{"formula": "Li6Sb2Se5S", "sg": "P1", "xc": "PBEsol", "conventional cell volume [Å³]": 304.3, "number of formula units Z": 1, "volume per atom [Å³]": 21.74}
{"formula": "Ge2BiSb3S8", "sg": "Cm", "xc": "rev-vdW-DF2", "unit-cell volume [Å³]": 651.3, "number of formula units Z": 2, "volume per atom [Å³]": 23.26}
{"formula": "orthorhombic NbWPtCu", "sg": "No. 25", "xc": "HSE06", "unit cell volume (4 atoms) [Å³]": 59.91}
{"formula": "ScLaNi4", "sg": "F-43m", "xc": "PET-OMat-S (machine-learned potential)", "cell volume (24 atoms) [Å³]": 364.0, "volume per atom [Å³]": 15.16}
{"formula": "orthorhombic PtTe2", "sg": "No. 58", "xc": "BEEF-vdW", "cell volume V [Å³]": 162.3, "number of atoms in the cell": 6}
{"formula": "tetragonal Zr4CSb2", "sg": "No. 139", "xc": "r²SCAN", "cell volume [Å³]": 294.7, "number of atoms in the cell": 14, "volume per atom [Å³]": 21.05}
{"formula": "tetragonal SnGe", "sg": "No. 119", "xc": "GFN1-xTB (tight binding)", "cell volume [Å³]": 79.96, "number of formula units Z": 2, "volume per atom [Å³]": 19.99}
{"formula": "Mg12Cd5SnSe6S12", "sg": "Cm", "xc": "HSEsol", "unit cell volume (72 atoms) [Å³]": 1758}
{"formula": "rhombohedral Ti4NH3", "sg": "No. 166", "xc": "r²SCAN", "cell volume (hexagonal axes, 24 atoms) [Å³]": 221.5, "volume per atom [Å³]": 9.230}
{"formula": "inverse perovskite LiSrH3", "xc": "PBE", "unit cell volume [Å³]": 55.95, "number of formula units Z": 1}
{"formula": "hexagonal Hf6CoS2", "sg": "No. 189", "xc": "r²SCAN", "conventional cell volume [Å³]": 158.4, "number of atoms in the cell": 9}
{"formula": "hexagonal SrLaPt2Sb2", "sg": "No. 194", "xc": "r²SCAN", "cell volume (Z = 2) [Å³]": 317.6}